{"formula": "Hf4VSn3", "sg": "I4/mcm", "xc": "r²SCAN", "volume of the unit cell (32 atoms) [Å³]": 665.9}
{"formula": "RbCaSnCl5", "sg": "C2/c, monoclinic", "xc": "r²SCAN+rVV10", "unit cell volume (Z = 4) [Å³]": 1037, "volume per atom [Å³]": 32.42}